r2SCAN predicts that MgInCr4Se8(110) surface (space group F-43m, #216) (top layer MgInCr2Se4, then 2 Se) has a work function of 4.51 eV.
r2SCAN gives the (010) surface of Rh6NiAl5 (space group Cmmm) (18.8 Å film) (remark: doubtful) a work function of 4.84 eV.
r2SCAN+rVV10 gives ordered Ba0.5Ca0.5AgSb(0001) surface (space group P-3m1, #164) (top layer a half layer of Ba, then Sb) a work function of 1.47 eV.
PBEsol predicts that IrGe(100) surface (space group Pnma, #62) (11.1 Å film) has a work function of 4.86 eV.
r2SCAN gives MgPd3Al2(100) surface (space group P4/mmm, #123) (top layer a half layer of Pd, then MgAl2) a work function of 4.32 eV.
r2SCAN predicts that Ti5VC6(10-1) surface (space group C2/m, #12) has a work function of 4.29 eV.
r2SCAN gives Heusler Cu2HfAl(100) surface (space group Fm-3m, #225) (top layer HfAl, then 2 Cu) a work function of 3.96 eV.
r2SCAN predicts that Mn5Co3(001) surface (space group Cmmm, #65) (top layer Mn2Co2, then Mn3Co) has a work function of 4.53 eV.
r2SCAN gives Fe2Ir(131) surface (space group Cmcm, #63) a work function of 4.94 eV.
r2SCAN gives Pt3Sb(101) surface (space group I4/mmm, #139) (top layer a half layer of Sb, then Pt) a work function of 4.71 eV.
r2SCAN gives FePd3(112) surface (space group I4/mmm, #139) (top layer FePd3, then FePd3) a work function of 4.84 eV.
PBEsol predicts that CuO2Br(11-20) surface (space group R-3m, #166) (4.7 Å film) has a work function of 5.73 eV.
PBEsol gives B20 rhodium silicide(201) surface (space group P2_13, #198) a work function of 4.94 eV.
r2SCAN predicts that ordered Zr0.75Ti0.25Zn2(01-12) surface (space group R3m, #160) (top layer 6 Zn, then 2 Zr) has a work function of 4.64 eV.
PBEsol gives the (20-21) surface of NiAs-type VP (space group P63/mmc) a work function of 4.83 eV.
r2SCAN predicts that Sc3SbSe2(01-12) surface (space group P-3m1, #164) has a work function of 3.31 eV.
r2SCAN predicts that BaZnSi(0001) surface (space group P6_3/mmc, #194) (top layer a half layer of Ba, then ZnSi) has a work function of 1.31 eV.
r2SCAN gives the (121) surface of SrAu3In3 (space group Pmmn) (ending in In over 2 Au) a work function of 3.88 eV.
r2SCAN gives Ir2Co3Ag(11-20) surface (space group P3m1, #156) (5.3 Å film) a work function of 4.67 eV.
r2SCAN predicts that the (001) surface of Bi5Ir2O12 (space group C2/m) (ending in BiO2 over 2 O) has a work function of 4.99 eV.
r2SCAN gives BaVO3(211) surface (space group Pm-3m, #221) a work function of 3.38 eV.
r2SCAN predicts that the (001) surface of PrCoGa (space group Pnma) (ending in Pr over Ga) has a work function of 2.14 eV.
r2SCAN predicts that K8Na3Tl13(01-12) surface (space group R-3m, #166) (top layer a half layer of Na, then K) has a work function of 2.28 eV.
r2SCAN gives PrCuGe2(001) surface (space group Cmcm, #63) a work function of 3.84 eV.